Simulation summary

Formula  Space group  Theory  Result
monoclinic K3CeY2Se6  #12  r2SCAN+rVV10  distance to the next valence band of its spin 1.49 eV; distance to the valence top of the other spin 1.45 eV
rhombohedral Pd4Pt2Ag  #166  r2SCAN  volume 15.3 Å³/atom